Computed values

Crystal	Symmetry	System	Functional	Median speed (heat carriers along the best direction) [km/s]	Median lifetime (heat carriers along the best direction) [ps]
monoclinic thorium tritelluride (ThTe₃)	P2₁/m, No. 11	for T = 300 K	r2SCAN+rVV10	1.2	21
monoclinic Mg₃PtO₂(BO₃)₂	C2/m, No. 12	for T = 600 K	r²SCAN	3.1	5.6